| Crystal | Symmetry | Case | Functional | Result |
|---|---|---|---|---|
| TiAgMoAl5 | P4/mmm | - | PET-OMat-S (machine-learned potential) | incompressibility 119 GPa |
| Tm2Pd3Si5 | Ibam | - | PBE | mass density 7.85 g cm⁻³; density of states at the Fermi level 0.26 per eV per atom |
| Ga2AlIn3P4As2 | Cm | - | r²SCAN | conduction-band effective mass 0.10 mₑ |
| VS2 | P-3m1 | two-dimensional crystal, 4L | PBE+D3(BJ) | cleavage energy Ecl 0.65 J m-2 |
| Na2PuF6 | P-3 | - | r²SCAN | mass density 5.99 g cm⁻³; decomposition energy ΔEd (compound minus competing phases) -48 meV atom⁻¹; cohesive energy Ec 4.74 eV atom⁻¹ |
| LaScO3 | P-6m2 | - | PET-OMAD-S (machine-learned potential) | c44 27.39 GPa; Poisson's ratio (Voigt–Reuss–Hill average) 0.364; speed of sound (longitudinal, polycrystalline) 6.500 km/s; polycrystalline transverse sound velocity 3.009 km/s; θD from elastic constants 380.6 K |
| LiMgRh | F-43m | - | r2SCAN+rVV10 | net spin moment 0.00 μB/atom |
| Ba2MnNbO6 | I4/mmm | neutral O-site vacancy, O-rich conditions | r²SCAN | formation enthalpy 4.25 eV |